DFT results

Cs₂AuF₅ (space group #12)
functional: DFT-r2SCAN
ΔH_f: -2.14 eV atom⁻¹

Nd2ReO5 (space group I4/m)
functional: DFT-r2SCAN
V/N: 14.4 Å³ per atom

Cs₂KSrF₆ (space group #225)
functional: DFT-r2SCAN
mass density: 3.74 g/cc
E_coh per atom: 3.86 eV atom⁻¹
total density of states (TDOS) at E_F: 0.86 per eV per atom

LiHg₂AlCl₆ (space group #1)
functional: DFT-PBEsol
V/N: 26.8 Å³ per atom

Zr2TaNb (space group Cmmm)
functional: DFT-r2SCAN
mass density: 9.41 g/cc
E_hull (compound itself excluded from the hull): 170 meV per atom
E_coh per atom: 6.27 eV atom⁻¹
total density of states (TDOS) at E_F: 1.64 per eV per atom

YbMgSn (space group #186)
functional: DFT-r2SCAN
V/N: 25.4 Å³ per atom

LaGaSe₂ (space group #166)
functional: DFT-r2SCAN
V/N: 29.7 Å³ per atom

RbCdAs (space group #63)
functional: HSEsol
V/N: 31.5 Å³ per atom

BaPt₂B₂ (space group #63)
functional: DFT-r2SCAN
mass density: 9.23 g/cc
E_hull (compound itself excluded from the hull): 96 meV per atom
E_coh per atom: 5.72 eV atom⁻¹
total density of states (TDOS) at E_F: 0.41 per eV per atom

K2NiPdF6 (space group Pmn21)
functional: r2SCAN+U
maximum magnetic moment on an individual atom: 1.72 μB
volume magnetization μ_0M: 0.00 T

(101) CuO surface (space group #131), 5.0 Å film
functional: DFT-PBEsol
surface energy: 0.64 J/m²

GeSi7 (space group R3m)
functional: DFT-PBEsol
V/N: 20.4 Å³ per atom

YRh₅ (space group #216)
functional: DFT-PBE
K_0: 144 GPa

Li7Cu2Cl11 (space group P-1)
functional: DFT-r2SCAN
computed band gap E_g: 1.22 eV

Cu4TiTe4 (space group P-43m)
functional: r2SCAN+rVV10
net magnetization: 0.00 Bohr magnetons per atom

ordered W₀.₅Mo₀.₅F₃ (space group #123)
functional: r2SCAN+U
mass density: 4.67 g/cc
E_hull (compound itself excluded from the hull): 30 meV per atom

Ti2Pt2AlAs (space group Pmn21), (100) surface, 3.9 Å film
functional: DFT-PBEsol
work function φ: 4.29 eV

CsKCo2O5 (space group R-3m)
functional: DFT-r2SCAN
maximum magnetic moment on an individual atom: 2.61 μB
volume magnetization μ_0M: 0.00 T
energetic preference for ferromagnetism over the lowest-lying alternative ordering: -497 meV per magnetic atom

CaZnSn (space group P-6m2)
functional: DFT-r2SCAN
modulus of rigidity (G): 31.7 GPa
Young's modulus (Y): 77.4 GPa

Sr₂ScSn₂ (space group #63)
functional: DFT-r2SCAN
remark: the magnetic order is undecided
maximum magnetic moment on an individual atom: 0.50 μB
volume magnetization μ_0M: 0.08 T
magnitude of the spin polarisation of the Fermi-level density of states: 57 %
energetic preference for ferromagnetism over the lowest-lying alternative ordering: 0.0 meV per magnetic atom

C₄H₂O₂SCl₂ (space group #15)
functional: r2SCAN+D4
mass density: 1.86 g/cc
E_hull (compound itself excluded from the hull): 406 meV per atom

HfTe5 (space group Cmcm), sheet, 2 layers
functional: PBE+D3(BJ)
remark: doubtful
energy of cleavage: 0.37 J/m²

Ta₂VW₆As (space group #129)
functional: DFT-r2SCAN
mass density: 16.42 g/cc
E_coh per atom: 7.28 eV atom⁻¹
total density of states (TDOS) at E_F: 0.31 per eV per atom

CaY₂Cu₄ (space group #71)
functional: DFT-r2SCAN
computed band gap E_g: 0.00 eV